Calculated properties

CoPt12Zn3 [P4/mmm] was studied in DFT (r2SCAN), where its cobalt 3d occupation number per atom equals 7.5, its Co 3d-band center vs. E_F (occupied states) equals -2.94 eV, its platinum 5d occupation number per atom equals 9.0, its Pt 5d-band center vs. E_F (occupied states) equals -3.43 eV, its zinc 3d occupation number per atom equals 10 and its Zn 3d-band center vs. E_F (occupied states) equals -7.15 eV.
Within DFT (r2SCAN), ZrCuSiP [P4/nmm] is found to have a phosphorus 3p occupation number per atom of 4.0 and a P 3p-band center vs. E_F (occupied states) of -4.49 eV.
Within r²SCAN+U, NiAl₂GeO₆ [R3] is found to have a nickel 3d occupation number per atom of 8.2, a centroid of the occupied Ni 3d PDOS (E_VBM = 0) of -2.23 eV, an aluminum 3p occupation number per atom of 0.7, a centroid of the occupied Al 3p PDOS (E_VBM = 0) of -4.47 eV, a germanium 4s occupation number per atom of 0.6 and a centroid of the occupied Ge 4s PDOS (E_VBM = 0) of -7.97 eV.
LaAuOSe [P2₁] was studied in r²SCAN+rVV10, where its lanthanum 5d occupation number per atom equals 1.3, its centroid of the occupied La 5d PDOS (E_VBM = 0) equals -3.40 eV, its lanthanum 4f occupation number per atom equals 0.2, its centroid of the occupied La 4f PDOS (E_VBM = 0) equals -2.62 eV, its gold 5d occupation number per atom equals 9.6 and its centroid of the occupied Au 5d PDOS (E_VBM = 0) equals -3.54 eV.